Hf3Si2Zr [Fmm2, No. 42] by r2SCAN meta-GGA => volume of the conventional unit cell (24 atoms) 450.1 Å³, volume per atom 18.76 Å³
rock-salt CaS [Fm-3m] by r2SCAN meta-GGA => volume of the conventional unit cell (8 atoms) 185.7 Å³
In2S3SeZn [Cm, No. 8] by r2SCAN meta-GGA => volume of the conventional unit cell 351.9 Å³, number of formula units Z 2
CeCu2GdO2S2 [P4mm, No. 99] by r2SCAN meta-GGA => volume of the conventional unit cell 127.6 Å³, number of atoms in the cell 8
Cd2Mn2Sn [P-4, No. 81] by DFT (PBE) => volume of the conventional unit cell (Z = 4) 417.4 Å³
Ba2CuTlO5 [P4/mmm] by DFT (PBE) => volume of the conventional unit cell (9 atoms) 143.8 Å³
Co5Cu2 [Immm, No. 71] by PET-OMat-S (machine-learned potential) => volume of the conventional unit cell (Z = 2) 155.6 Å³
BaRh2Zn [R-3m, No. 166] by r2SCAN meta-GGA => volume of the conventional unit cell (hexagonal axes) 282.2 Å³, number of formula units Z 3